| Formula | Space group | System | Method | Remark | Result |
|---|---|---|---|---|---|
| C6H4BCl3N2S | C2/m | - | DD-r²SCANH | - | calculated smallest direct gap 4.191 eV |
| ZrWSn2Se6S2 | C2/m | - | HSE06 | - | density of states within about 0.4 eV of the Fermi level 0.310 states/eV per atom |
| Si/amorphous Si0.6Mg0.4O1.6 interface | - | - | dielectric-dependent PBE0 | a learned potential made the glass; this method failed its lab check | calculated insulator gap 8.004 eV |
| Cu5In | Cmmm | - | r2SCAN | - | states at the Fermi level 0.30 per eV per atom |
| K2ScCrS4 | P2/m | - | r2SCAN | - | Neel temperature 29 K; mean field temperature 98 K; Curie Weiss temperature 70 K; magnon bandwidth 34 meV; fastest magnon speed 3.1 km/s |
| HfTi2V2N5 | R3m | - | SevenNet-l3i5 (machine-learned potential) | - | volume 9.6 Å³/atom |
| zinc-blende gallium antimonide | - | Si-Zn pair (Si_{Sb}–Zn_{Ga}) | HSE06 | - | binding energy (positive if they attract) (Si_Sb(-1) + Zn_Ga(-1) → Si_Sb–Zn_Ga(-2)) -0.44 eV |
| CuAu-ordered CuInS2 | P-4m2 | - | r2SCAN | - | lattice thermal conductivity in its best direction at 300 K by the Boltzmann equation in r2SCAN 10.00 W/(m K) |
| Ti2NbFe3 | P4/mmm | - | r2SCAN | - | interband ε2 (0.5 eV) 49; interband ε2 (0.75 eV) 32; interband ε2 (1 eV) 28; interband ε2 (1.25 eV) 27; interband ε2 (1.5 eV) 24; interband ε2 (2 eV) 20 |
| FrRb4Au5 | P4/mmm | - | r2SCAN | - | field gradient Vzz (Fr) -6.80 ×10²¹ V/m²; field gradient's asymmetry (Fr) 0.00 |
| BaAgAlF6 | P312 | - | r2SCAN | - | formation energy -3.36 eV/atom |
| LaNi2SbAs | P4/nmm | - | r2SCAN | - | states at the Fermi level per eV per atom of its element (La 5d) 0.29; states at the Fermi level per eV per atom of its element (La 4f) 0.075; states at the Fermi level per eV per atom of its element (Ni 3d) 0.44; states at the Fermi level per eV per atom of its element (Sb 5s) 0.016; states at the Fermi level per eV per atom of its element (Sb 5p) 0.28; states at the Fermi level per eV per atom of its element (As 4s) 0.025 |
| P3121 GeO2(10-10) on C2/c Nb2O5(100) | - | - | r²SCAN+rVV10 with HSE06 band edges | - | valence offset (film less substrate) -1.18 eV; conduction offset (film less substrate) 0.15 eV |
| LaPdGa6 | P4/mmm | - | r2SCAN | - | interband ε2 (3 eV) 20; interband ε2 (5 eV) 6.8 |
| Cr6C2N | P-31m | - | r2SCAN | - | field gradient Vzz (N) -0.55 ×10²¹ V/m²; field gradient's asymmetry (N) 0.58; quadrupole coupling size (N) 0.272 MHz; highest NQR line (N) 0.243 MHz |
| CdGaSbTe | R3m | holes | r²SCAN+SOC | The undoped crystal's own electrons and holes change the coefficient by 10 μV/K or more up to 10¹⁸ per cm³ at 300 K, up to 10¹⁹ at 600 K and up to 10¹⁹ at 900 K, and the second set's often at heavier doping and lower temperature too. Those values, of which some even have their sign reversed, hang on the gap, and on giving electrons and holes the same relaxation time. r2SCAN usually makes a gap too narrow. HSE06 gives these bands a gap of 0.41 eV | highest power factor over relaxation time (with a coefficient of at least 100 microvolt per K, 300 K) 3.7 ×10¹⁰ W/(m K² s); highest power factor over relaxation time (with a coefficient of at least 100 microvolt per K, 600 K) 13 ×10¹⁰ W/(m K² s) |
| Hf4Ta2AlC5 | P-62m | - | r2SCAN | - | net magnetic moment 0.00 μB/atom |
| MgHg4Te5 (001) | I-4m2 | top layer half a plane of Hg, then Te, Hg, Te, Hg, Te and Hg, from the bulk band edges | r²SCAN+rVV10 | - | surface ionization energy 5.00 eV |
| SmTh3N4 | R-3m | - | r2SCAN | 4f moments left out | net magnetic moment 0.00 μB/atom |
| Sn2Ge3Se2Te3 | Imm2 | - | PET-OMAD-S (machine-learned potential) | - | volume 26.4 Å³/atom |
| a-InAsSe (atomic ratio In:As:Se = 5:25:70) | - | - | r²SCAN with HSE06's shift | a learned potential made the glass | refractive index at 1550 nm 2.850 |
| a-AlN | - | B dopant on an Al site | HSE06 | this method failed its lab check in oxides; a learned potential made the glass; the carrier often lies away from the defect | standard deviation over sites of the transition level above valence band (+1/0) 0.09 eV; standard deviation over sites of the transition level above valence band (0/-1) 0.22 eV |
| zeta-vanadium pentoxide | - | T = 300 K | r2SCAN | - | median free path (heat carriers) 26 nm; median speed (heat carriers) 2.9 km/s; median lifetime (heat carriers) 7.4 ps |
| ZrCrB | P4/nmm | neutral Zr vacancy, 24-atom simulation cell | HSE06 | - | density of states within about 0.4 eV of the Fermi level 0.391 states/eV per atom; spin polarisation near the Fermi level 0.43 %; largest spin moment on one atom 0.222 μB |
| Cs2Rb2CdAs2 | R-3m | - | r²SCAN+rVV10 | - | electrons per atom (filled shells, Cs 5p) 6.0; band centre from the valence band top (filled shells, Cs 5p) -9.41 eV; electrons per atom (filled shells, Rb 4p) 6.0; band centre from the valence band top (filled shells, Rb 4p) -12.14 eV; electrons per atom (filled shells, Cd 4d) 9.9; band centre from the valence band top (filled shells, Cd 4d) -8.52 eV |
| C11H16O5 | P-1 | - | r²SCAN+rVV10 | - | energy above hull 122 meV/atom; cohesive energy 4.70 eV/atom; density 1.44 g/cm³ |
| Rb2Ba2US6 | C2/m | - | r²SCAN+rVV10 | - | energy above hull 66 meV/atom; cohesive energy 4.59 eV/atom; density 3.91 g/cm³; formation energy with spin-orbit coupling -1.829 eV/atom |
| a-Al3NO3 | - | F interstitial defect, site-averaged, E_F at the VBM, chemical potential referenced to molecular F2 | r2SCAN | the same calculation in HSE06 failed its lab check in oxides; a learned potential made the glass | formation energy (charge 0) -2.30 eV; formation energy (charge -1) -1.49 eV |
| Cs2Ag2Br5 | P4/mmm | - | r²SCAN+rVV10 | - | wavelength (dip in reflectance) 530 nm; reflectance (dip in reflectance) 4 % |
| Cu2SnSiO6 | Pmm2 | +1.5% shear strain between [100] and [010] | HSE06 | not the ground state | lowest optical phonon at the zone centre (negative if imaginary) 22.60 cm⁻¹ |
| Rb7Au5O2 | Immm | - | r²SCAN shifted to the HSE06 gap | - | refractive index at 589 nm (along a) 2.27; refractive index at 589 nm (along b) 2.24; refractive index at 589 nm (along c) 2.31 |
| Ba2RhPd | P21/m | - | r2SCAN | - | absorption of a small sphere in water (400 to 700 nm) 16 μm²/μm³; absorption of a small sphere in water (700 to 1350 nm) 4.4 μm²/μm³ |